Simulation summary

Within DFT-r2SCAN, La₃MgSb₂ (space group P4̄m2, No. 115) is found to have a unit-cell volume of 191.6 Å³ and a number of formula units Z of 1.

RbYS₂ (space group R3̄m, No. 166) was studied in DFT (LDA), where its unit-cell volume (hexagonal axes) equals 305.4 Å³ and its number of atoms in the cell equals 12.

Rb₁₆K₁₆NaO₈Cl₁₅ (space group P2, No. 3) was studied in r²SCAN+rVV10, where its unit-cell volume (Z = 1) equals 1725 Å³.

PtCoZnGa (space group F-43m) was studied in DFT-r2SCAN (remark: not the ground state), where its unit-cell volume equals 214.1 Å³ and its number of formula units Z equals 4.

Within PET-MAD-S 1.6 (machine-learned potential), WS₃ (tungsten(VI) sulfide) (space group Pm3̄m, No. 221) is found to have a unit-cell volume of 101.4 Å³, a number of atoms in the cell of 4 and a volume per atom of 25.34 Å³.

BaAu₂Pb₂ (space group P2₁/m, No. 11) was studied in DFT-PBEsol, where its unit-cell volume (10 atoms) equals 275.8 Å³.

Au₃Ga (space group P6₃/mmc, No. 194) was studied in DFT-r2SCAN, where its unit-cell volume equals 137.8 Å³ and its number of atoms in the cell equals 8.

Within PET-OMAD-S+D3(BJ) (machine-learned potential), Al4AsPSb2 (space group Pm) is found to have a unit-cell volume of 194.4 Å³, a number of formula units Z of 1 and a volume per atom of 24.30 Å³.

Within DFT-PBEsol, Ti4C3N (space group R-3m) is found to have a unit-cell volume (hexagonal axes, Z = 3) of 234.1 Å³.

Within DFT (LDA), Ga2AlAs3 (space group I-4m2) is found to have a unit-cell volume (12 atoms) of 267.0 Å³ and a volume per atom of 22.25 Å³.

Within DFT-r2SCAN, Ba5SrS2Se4 (space group C2/m) is found to have a unit-cell volume (24 atoms) of 828.5 Å³ and a volume per atom of 34.52 Å³.

Within DFT (LDA), ScAl₂P₆ (space group P6/mmm, No. 191) is found to have a unit-cell volume (9 atoms) of 153.8 Å³.